Simulation summary

With r2SCAN, we obtain for PuMnRuSi2 [I-4m2] an average volume per atom of 16.6 Å³/atom. Calculations on BaCa2Te3 [P-3m1] with r²SCAN+rVV10 and r²SCAN yield a frequency of the most intense IR-active phonon of 152 cm^-1, an intensity of the strongest IR band of 839 km/mol, a ΣI_IR of 1369 km/mol and a frequency of the highest polar LO mode of 211 cm^-1. Calculations on Li2ScInCl6 [R-3] with r²SCAN+rVV10 shifted to the HSE06 gap yield an absorption threshold for vertical transitions at α = 1 μm⁻¹ of 4.23 eV, a computed offset of the absorption onset above the band gap of 0.30 eV, an absorption threshold for vertical transitions at α = 10 μm⁻¹ of 4.30 eV, an absorption coefficient at 589 nm from direct transitions of 0.00 per μm and a photovoltaic efficiency limit of a 0.5 μm film from direct optical transitions of 0.0 %. With r²SCAN+rVV10, we obtain for C$_{14}$H$_{14}$Br$_2$N$_4$Pb [P2/c, #13] a lead electric field gradient (V$_{zz}$) of 2.44 ×10²¹ V/m², an asymmetry parameter η of the Pb EFG tensor of 0.91, a bromine electric field gradient (V$_{zz}$) of -9.90 ×10²¹ V/m², an asymmetry parameter η of the Br EFG tensor of 0.51, a size of the Br NMR quadrupolar coupling C$_Q$ of 73.9 MHz and a highest Br NQR frequency of 38.5 MHz. With r2SCAN, we obtain for KFeSe$_2$ [C2/c, #15] an average volume per atom of 28.1 Å³/atom. With HSE06, we obtain for ordered In$_{0.2}$Ga$_{0.8}$N [I$\bar{4}$, #82] a formation enthalpy of -0.40 eV/atom. Calculations on RaAuSeF [P4/nmm, #129] (at the lattice parameters of RaAuSF) with LDA yield a lowest Γ-point phonon frequency excluding acoustic modes (imaginary reported as negative) of -43.97 cm^-1. With r2SCAN, we obtain for Ca$_{11}$GaP$_9$ [Iba2, #45] a computed lowest direct bandgap of 1.93 eV. Calculations on Sb$_2$Se$_3$(100) with a Cu$_2$HgSiTe$_4$(001) overlayer with r²SCAN+rVV10 yield a work per unit area to separate the interface into two free surfaces of 0.30 J/m², a shortest film–substrate distance of 2.39 Å and an interfacial dipole energy of 0.26 eV. Calculations on a (001)-oriented surface of EuAuIn$_2$ [Cmcm, #63] (outermost layer EuAu, subsurface In) with r2SCAN yield a work function Φ of 2.79 eV. With r²SCAN+rVV10, we obtain for ZrI2 [Pmn21] a distance to the convex hull of 0.0 meV/atom, an energy of cohesion of 4.01 eV/atom, a ρ$_{calc}$ of 5.94 g/cm³ and a DFT+SOC formation energy of -1.030 eV/atom. When ZrI2 (phase not stated) is measured, the formation enthalpy is -259 kJ/mol (298 K). Calculations on holes trapped by the film itself in amorphous TeO2 (mean over sites) with HSE06 (remark: this method missed its lab check; a learned potential made the glass) yield a vertical trap level above the valence band edge for q = +2 → +1 of 3.37 eV, a vertical trap depth below the conduction band edge for q = +2 → +1 of 0.57 eV, a vertical trap level above the valence band edge for q = +1 → 0 of 2.03 eV and a vertical trap depth below the conduction band edge for q = +1 → 0 of 1.89 eV. With r²SCAN+rVV10, we obtain for K4FeSe4 [P42/nmc] a potassium electric field gradient (V$_{zz}$) of 1.11 ×10²¹ V/m², an asymmetry parameter η of the K EFG tensor of 0.38, a size of the K NMR quadrupolar coupling C$_Q$ of 1.61 MHz, a highest K NQR frequency of 0.825 MHz, an iron electric field gradient (V$_{zz}$) of 1.41 ×10²¹ V/m² and an asymmetry parameter η of the Fe EFG tensor of 0.00. With r²SCAN+rVV10, we obtain for Ag6SbBr12 [R-3] a ρ × λ (worst axis) of 295 ×10⁻¹⁶ Ω m². Calculations on SrO2 [I4/mmm] with HSE06 yield a cell parameter a of 3.538 Å and a cell length c of 6.701 Å. Measurements on it find a = 3.567, c = 6.616 Å (tetragonal CaC2 type). Calculations on FeCoSb$_4$ [P2/m, #10] with r2SCAN yield a modulus of elasticity in shear of 70 GPa and a Young's modulus (Y) of 167 GPa. With HSE06, we obtain for substitutional N on the S site in ordered GeSe$_{0.875}$S$_{0.125}$ [P$\bar{1}$, #2] (remark: further charges may be stable) a (-1/0) charge transition level above the VBM of 0.18 eV and a (-1/0) charge transition level below the CBM of 1.24 eV. With r²SCAN+rVV10 with HSE06 band edges, we obtain for La$_2$Zr$_2$O$_7$(110)/K$_3$AuO(110) a valence band discontinuity ΔE$_v$ (positive if higher in La$_2$Zr$_2$O$_7$) of -2.97 eV and a conduction band discontinuity ΔE$_c$ (positive if higher in La$_2$Zr$_2$O$_7$) of 1.17 eV. Calculations on Rb$_3$Ag$_2$CrF$_9$ [P$\bar{3}$m1, #164] with r²SCAN+U yield an occupation n_2p per F atom of 5.7 and a DOS-weighted average of E − E$_F$ over occupied F 2p states of -4.23 eV. With r²SCAN+rVV10, we obtain for Li$_2$PmTl [Fm$\bar{3}$m, #225] a modulus of elasticity in shear of 35.7 GPa and a Young's modulus (Y) of 85.3 GPa. Calculations on TaSeS [R3m, #160] with r²SCAN+rVV10 yield a daylight transmission at 10 nm thickness of 57 %, a bandwidth of hyperbolic dispersion of 0.41 eV and an average interband dielectric loss factor ε″ over the 800–2500 nm band of 1.7. With r2SCAN, we obtain for CuMg3O4 [Cmmm] a distance to the convex hull of 64 meV/atom, an energy of cohesion of 4.91 eV/atom and a ρ$_{calc}$ of 4.44 g/cm³. With HSE06, we obtain for ZnAu$_2$Sn [Pm, #6] an electronic density of states near the Fermi level (within about 0.2 eV) of 0.280 states/eV per atom and an average electron speed at the Fermi level of 9.526 10⁵ m/s. Calculations on holes in ordered CdSn$_{0.5}$Ge$_{0.5}$As$_2$ [I$\bar{4}$, #82] with HSE06 with spin–orbit coupling yield a S at carrier concentration 1e+18 cm⁻³ and T = 300 K of 364 uV/K, a S at carrier concentration 1e+19 cm⁻³ and T = 300 K of 201 uV/K, a S at carrier concentration 1e+20 cm⁻³ and T = 300 K of 92 uV/K and a S at carrier concentration 1e+21 cm⁻³ and T = 300 K of 38 uV/K. Calculations on a (001)-oriented surface of MgTe [P4$_2$/mnm, #136] (outermost layer MgTe, subsurface MgTe) with r²SCAN+rVV10 yield a surface energy of 0.47 J/m². Calculations on an O vacancy defect in CaBiO(CO$_3$)F [Pcca, #54] (defect at 4d (0.25, 0, 0.0), synthesis conditions under which it forms most readily) with r²SCAN with HSE06 band edges (remark: further charges may be stable; The perfect crystal gains by a distortion that a defect or a carrier set off in another calculation, so it is probably unstable at 0 K, and these numbers are for the undistorted form) yield a charge-state +2 formation energy (E$_F$ at the VB maximum) of -4.18 eV, a charge-state +1 formation energy (E$_F$ at the VB maximum) of -0.87 eV and a charge-state 0 formation energy (E$_F$ at the VB maximum) of 1.69 eV. With r²SCAN+rVV10 and HSE06, we obtain for AgSb$_2$F$_{12}$ [P$\bar{1}$, #2] a frequency of the most intense IR-active phonon of 472 cm^-1, an intensity of the strongest IR band of 466 km/mol, a ΣI_IR of 3048 km/mol and a frequency of the highest polar LO mode of 721 cm^-1. With r²SCAN with HSE06 band edges, we obtain for substitutional Zn on the Cu site in Cu$_2$MoO$_4$ [Fddd, #70] (in the growth environment that most promotes this defect) (remark: further charges may be stable) a ΔH$_f$ (E$_F$ = E$_{VBM}$ + E$_g$/2) of 1.73 eV. Calculations on BaMgB2O5 [C2] (+0.5% biaxial strain in the (100) plane) with PBEsol yield a lowest Γ-point phonon frequency excluding acoustic modes (imaginary reported as negative) of 102.6 cm^-1. Calculations on WMoTe2Se2 [P-6m2] with HSE06 yield an optical dielectric constant of 13.4, an index of refraction of 3.66, a birefringence of 1.418, an electronic zero-frequency reflectivity R(0) of 0.326 and an electronic polarizability of 26.6 Å³ per formula unit. Calculations on In2SnBi2 [P-1] with r²SCAN+rVV10 yield a magnetic moment of 0.00 μ_B/atom. With r²SCAN+U, we obtain for a random alloy of Ni$_{0.917}$Mg$_{0.083}$Ta$_2$O$_6$ [P4$_2$/mnm, #136] an alloy mixing energy E$_{mix}$ of 0.0 meV/atom, an Ω (regular solution model) of -0.001 eV per shared site, a ρ$_{calc}$ of 8.36 g/cm³ and a V/V$_{Vegard}$ − 1 of 0.0 %.